When tetragonal Cu2CdCl4 (P-42m, tetragonal) is calculated with PBEsol (remark: without LO-TO splitting), the highest zone-center phonon frequency is 269 cm-1.

When tetragonal Ta4NiP (I422, tetragonal) is calculated with r²SCAN, the mean Bader charge (Ta) is 0.71 e, the mean Bader charge (Ni) is -1.18 e and the mean Bader charge (P) is -1.67 e.

When K2CuTaSe4 (Fddd) is calculated with r2SCAN+rVV10, the bulk over shear modulus is 2.27, the longitudinal sound speed is 2.81 km/s, the transverse sound speed is 1.48 km/s, the mean sound speed is 1.66 km/s, the Debye temperature is 162 K and the minimum lattice thermal conductivity is 0.34 W/(m K).

When Bi2O2(TeO3) (Aem2) is calculated with r2SCAN+rVV10, the rms displacement at 298 K (Bi, a) is 0.092 Å, the rms displacement at 298 K (Bi, b) is 0.098 Å, the rms displacement at 298 K (Bi, c) is 0.088 Å, the rms displacement at 298 K (Te, a) is 0.092 Å, the rms displacement at 298 K (Te, b) is 0.090 Å and the rms displacement at 298 K (Te, c) is 0.091 Å.

We ran r²SCAN on the (51-1) monoclinic PtIn surface (C2/m, monoclinic) (top layer PtIn2, then Pt) and found that its outer atoms move out from slab middle (Pt) is -0.20 Å and its outer atoms move out from slab middle (In) is 0.05 Å.

When trigonal Na2CdTe2 (P3m1, trigonal) is calculated with HSE06, the calculated smallest direct gap is 1.360 eV.

When tetragonal Y2ScInN4 (P4/mmm, tetragonal) ((001) plane strained biaxially by -1.5%) is calculated with PET-MAD-S 1.6 (machine-learned potential), the lowest optical phonon at the zone centre (negative if imaginary) is -136.5 cm⁻¹.

When tetragonal Mg2Rh5AlB2 (P4/mbm, tetragonal) is calculated with r²SCAN, the states at the Fermi level is 0.25 per eV per atom.

When CoMnN2 (R3m) is calculated with r²SCAN, the formation energy is -0.19 eV/atom.

We ran the Boltzmann equation for a metal (on r2SCAN's electron-phonon coupling, with PBEsol's spin-orbit correction) on rhombohedral Ti2PTe2 (R-3m, rhombohedral) (spin-orbit: if heavy) and found that its phonon-limited resistivity at 300 K in r2SCAN, with any correction for spin-orbit coupling is 56.33 μΩ cm, its phonon-limited resistivity at 300 K along the best direction is 40.04 μΩ cm, its ratio of the highest to the lowest resistivity by direction is 7.53, its mean free path of electrons at 300 K in r2SCAN, with any correction for spin-orbit coupling is 4.5 nm, its Drude lifetime of the electrons at 300 K in r2SCAN, with any correction for spin-orbit coupling is 9.6 fs and its resistivity at 300 K of a square wire 8 nm wide in r2SCAN, with any correction for spin-orbit coupling is 55.8 μΩ cm.

When Y6CoS4 (Cmcm) is calculated with r²SCAN, the density is 4.81 g/cm³.

We ran r²SCAN on Ti6CrGa2 (P-62m) and found that its states at the Fermi level per eV per atom of its element (Ti 3d) is 0.71, its states at the Fermi level per eV per atom of its element (Cr 3d) is 0.20, its states at the Fermi level per eV per atom of its element (Ga 4s) is 0.011 and its states at the Fermi level per eV per atom of its element (Ga 4p) is 0.20.

When monoclinic SrSc2F8 (C2/m, monoclinic) (T = 300 K) is calculated with r²SCAN, the cubic forces at classical thermal displacements percent of harmonic is 16, the four phonon percent of heat carrying phonons scattering is 11 and the tunnelling percent of conductivity is 24.

When Imm2 Cu2SnTe3(010) on a Pmc21 AlInN2(100) [wurtzite (11-20)] substrate is calculated with r2SCAN+rVV10 (remark: this method failed a lab check: work of separation), the work of separation is 0.98 J/m².

When Ca3Ti2O7 (Cmc21) is calculated with PBEsol, the volume is 11.8 Å³/atom.

When a film of I41/amd Mo2N(101) on P-3m1 La2O3(0001) is calculated with r2SCAN+rVV10 with HSE06 band edges (remark: this method failed a lab check: a barrier's change between two metals on one substrate), the electron barrier is 1.89 eV and the hole barrier is 3.38 eV.

We ran r²SCAN on Fr2NiH4 (I4/mmm) (remark: doubtful) and found that its hole mass (harmonic mean over directions) is 7.236 m_e.

We ran r2SCAN+U on monoclinic CrP2O7 (C2, monoclinic) and found that its density is 3.46 g/cm³.

When a Cr atom occupying a Te lattice site (Cr_Te) in trigonal BaGeTeO6 (P312, trigonal) is calculated with r2SCAN with HSE06 band edges, the emission width at 300 K (electron capture at charge 0) is 0.62 eV.

When BaLaMg2Rh (P4/mmm) is calculated with r²SCAN, the field gradient Vzz (Rh) is 20.4 ×10²¹ V/m² and the field gradient's asymmetry (Rh) is 0.00.

We ran r²SCAN on Ta6Mo5Cr (Immm) and found that its states at the Fermi level is 0.55 per eV per atom.

When monoclinic InZrBr5 (C2/c, monoclinic) is calculated with r2SCAN+rVV10, the formation energy is -1.28 eV/atom.

We ran r²SCAN on a Zr/SiGe(110) Schottky contact and found that its interface energy is -1.84 J/m².

We ran r²SCAN on CuNiSe3 (C2/m) and found that its volume is 18.7 Å³/atom.